Computed values

| crystal | space group | method | result |
|---|---|---|---|
| BN/WSeTe bilayer | - | HSE06 with r2SCAN's spin-orbit shift | calculated energy gap of the bottom layer 1.49 eV; calculated energy gap of the top layer 5.65 eV |
| tetragonal Mg<sub>2</sub>HgZnS<sub>4</sub> | I-42m, tetragonal | MACE-MPA-0 (machine-learned potential) | average volume per atom 23.3 Å3/atom |
| K2AgS8O26 | P-1 | r2SCAN | saturation magnetization 0.021 T |
| H2SeO3 | P212121 | r2SCAN+rVV10 | Se-site V<sub>zz</sub> -39.4 ×10²¹ V/m²; EFG asymmetry parameter η at the Se site 0.26 |